According to r²SCAN+rVV10 and r²SCAN, LaInTe2 in Amm2, orthorhombic (remark: signs depend on the cell's orientation) has a piezoelectric stress coefficient (e15) of -1.03 C/m², a piezoelectric stress coefficient (e24) of -0.36 C/m², a piezoelectric stress coefficient (e31) of -0.16 C/m², a piezoelectric stress coefficient (e32) of -0.06 C/m² and a piezoelectric stress coefficient (e33) of 0.63 C/m². According to r²SCAN+U, LiCrW2O8 in C2/c (at 600 K) has a frequency below which heat is carried in 100 nm grains (50%) of 72 cm-1 and a frequency below which heat is carried in 100 nm grains (90%) of 403 cm-1. At the r²SCAN with HSE06 band edges level, a F-for-O substitution in RbHSO4 in Pc, monoclinic (site 2a at 0.84 0.49 0.94, in the growth that favours it most) shows a formation energy with Fermi level at valence band top (charge +1) of -1.80 eV, a formation energy with Fermi level at valence band top (charge 0) of 1.30 eV and a formation energy with Fermi level at valence band top (charge -1) of 5.24 eV. According to DFT (r2SCAN), Ti6Pt7Al16 in Fm-3m, cubic has a mean Bader charge (Ti) of 1.05 e, a mean Bader charge (Pt) of -4.69 e and a mean Bader charge (Al) of 1.66 e.